Calculated properties

Q: What does r2SCAN with HSE06 band edges give for substitutional erbium on the calcium site in hexagonal AgCaP (P-62m) (at the chemical potential limit most favorable to the defect)?
A: The formation energy (E_F = E_g/2) is 0.80 eV.

Task: estimate the r2SCAN with HSE06 band edges result for a hydrogen interstitial in β-TeO3 (host decomposition products as atomic reservoirs).
Answer: formation energy (E_F = E_g/2) -0.38 eV

Task: estimate the r2SCAN with HSE06 band edges result for a tellurium vacancy in monoclinic Zn3TeS2 (Cc) (at the chemical potential limit most favorable to the defect).
Answer: formation energy (E_F = E_g/2) 2.10 eV

Task: estimate the r2SCAN with HSE06 band edges result for Sn on As's site in TaRuAs (F-43m) (in the growth that favours it most).
Answer: formation energy (E_F = E_g/2) 0.67 eV

Task: estimate the r2SCAN+rVV10 with HSE06 band edges result for a selenium vacancy in orthorhombic Ba4SeS3 (Cmmm) (at the chemical potential limit most favorable to the defect) (remark: further charges may be stable).
Answer: formation energy (E_F = E_g/2) -1.34 eV

Task: estimate the r2SCAN+rVV10 with HSE06 band edges result for substitutional nitrogen on the selenium site in monoclinic Sb2Se3 (C2/m) (Wyckoff position 4i (0.12, 0, 0.96), at the chemical potential limit that most favours the defect).
Answer: formation energy (E_F = E_g/2) 2.46 eV

Task: estimate the r2SCAN with HSE06 band edges result for a tin vacancy in orthorhombic SnLa2S5 (Pbam) (at the chemical potential limit most favorable to the defect).
Answer: formation energy (E_F = E_g/2) 2.00 eV

Task: estimate the r2SCAN with HSE06 band edges result for substitutional lanthanum on the strontium site in cubic SnSr6O8 (Fm-3m) (at the chemical potential limit most favorable to the defect) (remark: further charges may be stable).
Answer: formation energy (E_F = E_g/2) -0.69 eV